Computed values

At the r2SCAN level, Cu5Rh in C2/m shows a V/N of 11.9 Å^3/atom.
According to LDA, ordered SnS0.5Te0.5 in Amm2 has a V/N of 26.0 Å^3/atom.
According to PBEsol, ordered Ge0.5Si0.5O2 in I41md ((001) biaxial strain, ε = +3%) has a V/N of 9.0 Å^3/atom.
According to rVV10, YCaSe2 in R-3m has a V/N of 25.3 Å^3/atom.